First-principles data

NaErS2 (space group R-3m) | HSE06 (remark: 4f levels left out) | computed band gap: 3.25 eV
B6Sb (space group No. 166), on the lattice of B6As | PBEsol+D3(BJ) | computed band gap: 2.25 eV
hcp gadolinium metal | HSE03 | computed band gap: 0.00 eV [lab value: band gap 0 eV (α, a metal, no gap)]
In2AlNP2 (space group No. 44) | HSE06 | computed band gap: 0.72 eV